Q: What does r2SCAN+rVV10 give for SnAsTe3 [R3m]?
A: The ħω_p,a is 3.43 eV, the plasma frequency for light polarized along b is 3.43 eV, the c-axis plasma energy ħω_p is 3.16 eV and the free-carrier plasma frequency along the direction where it is highest is 3.43 eV.